r²SCAN gives Na2GeOsO6 (P1) a unit cell volume of 119.2 Å³ and a number of atoms in the cell of 10.
HSE predicts that ZrGe (Cmcm, No. 63) has a cell volume (Z = 4) of 148.6 Å³.
HSE predicts that ZnBe₄S₅ (Cmc2₁, No. 36) has a unit cell volume of 613.2 Å³, a number of atoms in the cell of 40 and a volume per atom of 15.33 Å³.
GGA-PBEsol predicts that Pt₂Ni₂GeSi₃ (Pm, No. 6) has a unit cell volume of 109.9 Å³, a number of atoms in the cell of 8 and a volume per atom of 13.74 Å³.
PET-MAD-S 1.6 (machine-learned potential) predicts that Ge₃Si₄C₃ (R3m, No. 160) has a conventional cell volume (hexagonal axes, Z = 3) of 439.4 Å³ and a volume per atom of 14.65 Å³.
r²SCAN+rVV10 gives CrSBr (P4₂/mmc, No. 131) a unit cell volume of 255.0 Å³, a number of atoms in the cell of 12 and a volume per atom of 21.25 Å³.
r²SCAN gives CaHF (P4/nmm, No. 129) a unit cell volume of 80.57 Å³, a number of atoms in the cell of 6 and a volume per atom of 13.43 Å³.
r²SCAN predicts that GeSi7C8 (R3m) has a cell volume V (hexagonal axes) of 505.3 Å³, a number of atoms in the cell of 48 and a volume per atom of 10.53 Å³.
DFT-LDA gives full-Heusler HfCo₂Ga (remark: doubtful) a unit cell volume (16 atoms) of 204.6 Å³.
r²SCAN+rVV10 gives LaOTeSe2 (P4/nmm) a volume of the conventional unit cell of 235.9 Å³ and a number of atoms in the cell of 10.
r²SCAN predicts that Ti₄In₂BN (P3̄m1, No. 164) has a volume of the conventional unit cell of 121.9 Å³ and a number of formula units Z of 1.
r²SCAN predicts that FeAu₂(CN)₄ (C2/m, No. 12) has a volume of the unit cell (Z = 2) of 356.2 Å³.
r²SCAN+rVV10 predicts that Mg₇Zn₈AlOF₃₁ (Cmm2, No. 35) has a unit cell volume (96 atoms) of 1053 Å³.
vdW-DF-C09 gives cubic KNbO₃ a unit cell volume (Z = 1) of 63.66 Å³.
r²SCAN+rVV10 gives AgSe4 (P21/c) a unit cell volume (10 atoms) of 247.4 Å³ and a volume per atom of 24.74 Å³.
GGA-PBEsol predicts that TiCo₄Be₃ (P4/mmm, No. 123) has a unit cell volume (Z = 1) of 75.84 Å³ and a volume per atom of 9.480 Å³.
PBE+U gives Sr₄PrMn₅O₁₅ (C2/m, No. 12) a unit-cell volume of 582.5 Å³ and a number of atoms in the cell of 50.
PET-OMAD-S (machine-learned potential) predicts that Sc₇TiMo₂Al₆ (C2, No. 5) has a unit cell volume of 582.4 Å³ and a number of atoms in the cell of 32.
HSE gives YCuO₃ (Pnma, No. 62) a volume of the unit cell (20 atoms) of 226.5 Å³.
MACE-MPA-0 (machine-learned potential) gives Mn₄VPtC₂ (Immm, No. 71) (remark: doubtful: it relaxed to a cell whose proportions differ from the given one's by over 8%) a volume of the unit cell of 167.6 Å³ and a number of atoms in the cell of 16.
r²SCAN predicts that GeSi₃ (Cmcm, No. 63) has a cell volume of 331.1 Å³, a number of atoms in the cell of 16 and a volume per atom of 20.69 Å³.
GGA-PBEsol gives Ag₃CuNi₂Sn₂ (Pm, No. 6) a unit-cell volume of 123.3 Å³ and a number of atoms in the cell of 8.
GGA-PBEsol gives MnCo₂PtNi₄ (P4/mmm, No. 123) a unit cell volume (8 atoms) of 89.77 Å³.
r²SCAN predicts that Na₂Pd₃Pt₃GeSi₃ (Cm, No. 8) has a cell volume V of 404.4 Å³, a number of formula units Z of 2 and a volume per atom of 16.85 Å³.